* monoclinic GeAs2O4 in P2_1/c, Al_{Ge} center: r2SCAN with HSE06 band edges number of unpaired electrons (q = +1) 0.00, number of unpaired electrons (q = 0) 1
* tetragonal La2Zn4AlSi3 in P-4m2: r2SCAN real permittivity ε′ at 633 nm 2.5, imaginary part of the dielectric constant at a wavelength of 633 nm 25
* zinc-blende CdS, Cl_{S} center: r2SCAN with HSE06 band edges (remark: further charges may be stable) transition level ε(+/0) measured from the VBM 2.08 eV, transition level ε(+/0) measured down from the CBM 0.03 eV [experimental value: CdS (P63mc): defect level below the conduction band = 0.03 eV (for Cl, donor, S site), defect level below the conduction band = 33 meV (for Cl, donor, anion site)]
* MgZn2-type CsNa2: r2SCAN luminous transmittance of a 10 nm thick film 80 %, bandwidth of hyperbolic dispersion 0.00 eV, average interband contribution to Im(ε) in the 800–2500 nm range 15
* orthorhombic Sc4In3Sn in Pmm2: r2SCAN 400–700 nm absorption cross section per volume of a sphere in water in the small-particle limit 19 μm²/μm³, 700–1350 nm absorption cross section per volume of a sphere in water in the small-particle limit 7.6 μm²/μm³
* cubic CuSn4S8(111) in F-43m: r2SCAN surface formation energy 0.1 J m-2
* tetragonal Cd2SnS4 in I-42m: PBEsol θ_D^el 195.5 K
* orthorhombic Mg2RhB6 in Pbam: r2SCAN volume 9 Å³ per atom
* P213 RhSi(100) on Fd-3m MgIn2S4(100): r2SCAN+rVV10 minimum interfacial distance 2.20 angstrom, interface dipole potential -0.94 eV
* TiMnSb in P4/nmm: r2SCAN calculated band gap 0.0 eV
* monoclinic ordered Ga0.25Al0.75N in Pm, H_{i} center, Δμ at the growth limit of lowest defect ΔH_f: r2SCAN with HSE06 band edges formation energy ΔE_f with the Fermi level at the center of the bandgap 2.33 eV
* triclinic Sn5O2(PO4)2(110) in P-1, O termination above Sn: r2SCAN surface formation energy 0.2 J m-2
* tetragonal Pt5Ag2ZnB2 in P4/mbm: r2SCAN bandwidth of hyperbolic dispersion 0.00 eV, average interband contribution to Im(ε) in the 800–2500 nm range 41
* K3CdCl5 in I4/mcm: r2SCAN+rVV10 splitting of the top two valence bands 0.06 eV
* cubic Sc3AlO in Pm-3m, using the Sc3GaO cell parameters: HSE06 calculated band gap 0.0 eV
* monoclinic NiCo2Se4(20-1), Se termination above Co: r2SCAN surface formation energy 0.3 J m-2
* triclinic C11H11ClN2O6S in P-1: r2SCAN with spin–orbit coupling valence-band spin-splitting energy 0.00 meV, spin-splitting coefficient α_VB 0.00 eV Å, spin splitting of the conduction band 0.00 meV, spin-splitting parameter α of the conduction band 0.00 eV Å
* monoclinic K5PaO5 in C2/m: r2SCAN E above hull 0.0 meV per atom, atomization energy per atom 4.54 eV per atom, volumetric mass density 3.95 g/cm^3, formation energy with SOC -2.287 eV per atom
* orthorhombic MgInNO in Pmc2_1: TASK effective mass of electrons 0.23 m₀
* tetragonal YAgSe2 in P-42_1m: r2SCAN ΔH_f -1.4 eV per atom
* orthorhombic BaYInO4 in Pca2_1: HSE06 (remark: without LO-TO splitting) maximum zone-center phonon frequency (no LO-TO splitting) 641 cm^-1
* hexagonal Co5Al in P-62m, under biaxial strain of -1% in the (0001) plane: PBEsol volume 11 Å³ per atom
* cubic V3CuN in Pm-3m: PET-OMat-S (machine-learned potential) ΔH_f -0.5 eV per atom
* tetragonal LiGe in I4_1/a: r2SCAN elastic constant C11 85.2 GPa, elastic constant C12 17.0 GPa, elastic constant C13 33.3 GPa, elastic constant C33 64.8 GPa, elastic constant C44 33.7 GPa, elastic constant C66 26.4 GPa